Simulation summary

r²SCAN+rVV10 with HSE06 band edges predicts that the point defect Si_{Se} in SiSe2 in P2_1/c (4e (0.16, 0.03, 0.2)) has a zero-phonon line for hole capture in charge state -1 of 2.06 eV, a structural relaxation energy after a defect of charge -1 captures a hole of 0.57 eV, an average phonon energy for hole capture in charge state -1 of 26 meV, a ΔE_b (classical, nonradiative hole capture, q = -1) of 0.99 eV, an emission maximum assuming radiative hole capture by a center of charge -1 of 1.50 eV and a spectral width of the emission at T = 300 K (h⁺ capture, initial q = -1) of 0.42 eV.
r²SCAN with HSE06 band edges gives Al on Hf's site in NaHf2(AsO4)3 in R-3c (remark: further charges may be stable) a ZPL (e⁻ capture at q = 0) of 4.52 eV, a reorganization energy for electron capture by the q = 0 defect of 1.42 eV, an avg. phonon energy (e⁻ capture at q = 0) of 70 meV, a lower-bound estimate of the Huang–Rhys parameter S for electron trapping in charge state 0 of 20.3, a classical nonradiative multiphonon (NMP) barrier for electron capture in charge state 0 of 1.70 eV and a PL peak position for radiative electron capture by the 0 charge state of 3.10 eV.
r²SCAN with HSE06 band edges predicts that the point defect Co_{Mg} in spinel Sc2MgS4 has a ZPL (e⁻ capture at q = +1) of 2.31 eV, a reorganization energy for electron capture by the q = +1 defect of 0.37 eV, an avg. phonon energy (e⁻ capture at q = +1) of 40 meV and a PL peak position for radiative electron capture by the +1 charge state of 1.95 eV.
r²SCAN with HSE06 band edges predicts that the point defect F_{S} in Na3AsS3 in P2_13 has a ZPL (e⁻ capture at q = +1) of 2.04 eV and a classical nonradiative multiphonon (NMP) barrier for electron capture in charge state +1 of 0.02 eV.